Formula  Space group  Functional  Density-of-states mass of conduction electrons [m0]  Effective density of states for electrons at T = 300 K [per cm³]  Energy separation to the next conduction band [eV]  Hole effective mass [m0]  Hole DOS effective mass [m0]  N_v at 300 K [per cm³]
KBa2BiO5  Immm  r2SCAN  0.95  2.3e+19  2.50  3.8  7.8  5.5e+20
K9BiP4S16  P21212  r2SCAN+rVV10  8.4  6.1e+20  0.00  4.5  3.7  1.8e+20